VTiO4 (space group No. 31) by r²SCAN+U => effective density of states for holes at T = 300 K 2.5e+20 per cm³, ΔE to next VB (same spin) 0.00 eV, energy offset to the valence-band maximum of the other spin channel 1.54 eV
SnHg2Cs2Br4 (space group No. 139) by r²SCAN+rVV10 => mean net atomic charge of Cs from Bader analysis 0.84 e, mean net atomic charge of Hg from Bader analysis 0.05 e, mean net atomic charge of Sn from Bader analysis 1.03 e, mean net atomic charge of Br from Bader analysis -0.70 e